With r2SCAN+U, we obtain for cubic LiCrO$_{2}$ (Fd-3m, cubic) a unit-cell volume of 557.4 Å³ and a number of formula units Z of 16.

With PET-MAD-S 1.6 (machine-learned potential), we obtain for orthorhombic ordered RbBr$_{0.75}$I$_{0.25}$ (Cmmm, orthorhombic) a unit cell volume of 703.2 Å³ and a number of atoms in the cell of 16.

Calculations on Mg2YBiO6 (R3) with HISS yield a volume of the unit cell (hexagonal axes, Z = 3) of 359.1 Å³.

Calculations on tetragonal KLaIrO$_{4}$ (I4mm, tetragonal) with SevenNet-l3i5 (machine-learned potential) yield a volume of the unit cell (Z = 2) of 199.8 Å³.